Simulation summary

Compound	Symmetry	Theory	Result
Zr3Al	Pm-3m	PBEsol	conventional cell volume 81.07 Å³; number of atoms in the cell 4; volume per atom 20.27 Å³
AlIr3Pb2	No. 123	r2SCAN	conventional cell volume 103.3 Å³; number of atoms in the cell 6; volume per atom 17.22 Å³
AlB2-type niobium diboride	No. 191	PET-MAD-S 1.6 (machine-learned potential)	conventional cell volume 27.97 Å³; number of formula units Z 1
alpha-Ta2C	P-3m1	PET-OMat-S (machine-learned potential)	conventional cell volume (3 atoms) 41.81 Å³; volume per atom 13.94 Å³
Fe2Ni3	No. 43	r2SCAN	conventional cell volume 448.8 Å³; number of atoms in the cell 40
Cd5Mg3O8	No. 156	MACE-MPA-0 (machine-learned potential)	conventional cell volume 242.7 Å³; number of formula units Z 1; volume per atom 15.17 Å³
AsB3N2	No. 155	rev-vdW-DF2	conventional cell volume (hexagonal axes, Z = 6) 477.8 Å³
C3K2O6	No. 15	HSE06	conventional cell volume 819.7 Å³; number of atoms in the cell 44
Sr2CaPd	Cmcm	r2SCAN	conventional cell volume 592.5 Å³; number of atoms in the cell 16
CoCu2Ni2	No. 160	EAM (force field)	conventional cell volume (hexagonal axes, Z = 3) 169.3 Å³
Hf3N8NbSc3	No. 166	r2SCAN	conventional cell volume (hexagonal axes) 540.0 Å³; number of formula units Z 3
GaS3Sc	No. 11	HSE06+D3	conventional cell volume 230.0 Å³; number of formula units Z 2